Computed values

formula & method & remark & result \\
\hline
ZnTe, doped with 10^18.9 cm⁻³ P and 10^19.5 cm⁻³ S, grown at 800 °C with anion share 0.9 & VASP (PBEsol with hybrid band edges) & - & log10 of the hole concentration in cm⁻³ 18.90; common logarithm of the compensating charge per cubic centimetre 16.43; log10 concentration at the solubility limit (at./cm³) 18.30; supersaturation of the dopant 0.267 eV \\
silicon doped with 10^20.12 gallium atoms/cm³ and 10^20 tin atoms/cm³ at a growth temperature of 1200 °C & VASP (PBEsol with hybrid band edges) & - & log10 of the hole concentration in cm⁻³ 20.12; log10 concentration at the solubility limit (at./cm³) 20.04; supersaturation of the dopant 0.0447 eV \\
WSe2 containing 10^20.56 Nb atoms/cm³, grown at 800 °C and anion richness 0.3 (0 = anion-poor, 1 = anion-rich) & our DFT code (r2SCAN) & - & log10 of the hole concentration in cm⁻³ 20.56; acceptor ionization energy E_A 0.0823 eV; supersaturation of the dopant -0.170 eV \\
WS2, doped with 10^19.87 cm⁻³ Nb, grown at 900 °C with anion share 1 & VASP (PBEsol) & - & log10 of the hole concentration in cm⁻³ 19.87; acceptor ionization energy E_A 0.110 eV; log10 concentration at the solubility limit (at./cm³) 20.74; supersaturation of the dopant -0.503 eV \\
MoSe2 containing 10^20.67 Nb atoms/cm³, grown at 1100 °C and anion richness 0.7 (0 = anion-poor, 1 = anion-rich) & HSE06 defect energies with mass action & - & log10 of the hole concentration in cm⁻³ 20.67; log10 concentration at the solubility limit (at./cm³) 20.94; supersaturation of the dopant -0.183 eV \\
GaSb–AlSb alloy (40% AlSb) doped with Be to 10^18.2 cm⁻³, grown at 400 °C, anion share 0.6 and a hydrogen partial pressure of 10^−3 bar, with a post-growth anneal at 350 °C & HSE (33% exact exchange) defect energies in mass action & - & log10 of the hole concentration in cm⁻³ 18.20; supersaturation of the dopant -0.154 eV \\
GaSe, doped with 10^18.2 cm⁻³ Cd and 10^20.5 cm⁻³ Te, grown at 900 °C with anion share 1 & VASP (PBEsol with hybrid band edges) & - & log10 of the hole concentration in cm⁻³ 16.68; acceptor ionization energy E_A 0.177 eV; log10 concentration at the solubility limit (at./cm³) 17.96; supersaturation of the dopant 0.102 eV \\
SnSe containing 10^19.45 Na atoms/cm³, grown at 200 °C and anion richness 1 (0 = anion-poor, 1 = anion-rich) & VASP (PBEsol) & - & log10 of the hole concentration in cm⁻³ 19.47; acceptor ionization energy E_A 0.00147 eV; log10 concentration at the solubility limit (at./cm³) 20.08; supersaturation of the dopant -0.159 eV \\
MoS2 grown in a hydrogen ambient (10^−3 bar, 1100 °C, anion share 0.8) with Nb at a doping level of 10^20.65 cm⁻³ and given a post-growth anneal at 775 °C & VASP (PBEsol with hybrid band edges) & hydrogen from H2 or its compound with the anion, whichever gives it the lower chemical potential & log10 of the hole concentration in cm⁻³ 20.65; acceptor ionization energy E_A 0.177 eV; log10 concentration at the solubility limit (at./cm³) 20.49; supersaturation of the dopant 0.113 eV \\
CdTe with 20% CdSe, doped with 10^17.3 cm⁻³ P, grown at 600 °C with anion share 0.1 & VASP (PBEsol with hybrid band edges) & - & log10 of the hole concentration in cm⁻³ 16.09; acceptor ionization energy E_A 0.0981 eV; common logarithm of the compensating charge per cubic centimetre 17.24; supersaturation of the dopant -0.116 eV \\
ZnSe containing 10^15.87 Li atoms/cm³, grown at 1000 °C and anion richness 0.45 (0 = anion-poor, 1 = anion-rich) & VASP (PBEsol) & - & log10 of the hole concentration in cm⁻³ 16.52; acceptor ionization energy E_A 0.0820 eV; supersaturation of the dopant -1.30 eV \\